rock-salt silver bromide by r2SCAN+D3(BJ) -> volume of the conventional unit cell 189.7 Å³, number of atoms in the cell 8
V₃PtS₃Se₅ (space group P3m1) by rVV10 -> volume of the conventional unit cell (Z = 1) 247.0 Å³
Be₂Os (space group P6₃/mmc) by PBEsol -> volume of the conventional unit cell (Z = 4) 114.1 Å³
BaSb2Nb2O9 (space group I4/mmm) by MACE-MPA-0+D3(BJ) (machine-learned potential) -> volume of the conventional unit cell 380.5 Å³, number of formula units Z 2
ScPt₂Zn₂Ga₂ (space group R-3m) by PBEsol -> volume of the conventional unit cell (hexagonal axes) 335.1 Å³, number of atoms in the cell 21, volume per atom 15.96 Å³
In5GaP6 (space group Pm) by HSE06 -> volume of the conventional unit cell 296.9 Å³, number of atoms in the cell 12, volume per atom 24.74 Å³
Ba₂MnSi₃ (space group Fmmm) by r2SCAN+rVV10 -> volume of the conventional unit cell 1262 Å³, number of formula units Z 8
Ba₂BeN₂ (space group I4/mmm) by AM05 -> volume of the conventional unit cell (Z = 2) 199.8 Å³
TlGaAlSb₃ (space group Imm2) by PW91 -> volume of the conventional unit cell 399.5 Å³, number of atoms in the cell 12
HfZrSe₄ (space group P-3m1) by optB88-vdW -> volume of the conventional unit cell 153.9 Å³, number of formula units Z 1
rock-salt LuBi (space group Fm-3m) by vdW-DF2 -> volume of the conventional unit cell (Z = 4) 263.4 Å³, volume per atom 32.93 Å³
Zr₂Pt₂InSb (space group I-42d) by r2SCAN -> volume of the conventional unit cell 519.8 Å³, number of atoms in the cell 24
ordered In₀.₅Ga₀.₅AlO₃ (space group Cm) by MACE-MPA-0 (machine-learned potential) -> volume of the conventional unit cell 223.4 Å³, number of atoms in the cell 20
Pd₅SiAs (space group P4/mmm) by PBEsol -> volume of the conventional unit cell (Z = 1) 104.2 Å³
Ni3BeSi2 (space group P-3m1) by r2SCAN -> volume of the conventional unit cell 61.02 Å³, number of formula units Z 1
Cs₂BaSrF₆ (space group Fm-3m) by PBEsol -> volume of the conventional unit cell 928.4 Å³, number of formula units Z 4